With GFN1-xTB (tight binding), we obtain for bcc tin [Im-3m, No. 229] an energy difference ΔE relative to the diamond-type (A4) structure of -1118 meV/atom.

Calculations on hexagonal diamond silicon [P6_3/mmc, No. 194] with SCC-DFTB (tight binding) yield an energy difference ΔE relative to the diamond-type (A4) structure of 9.84 meV/atom.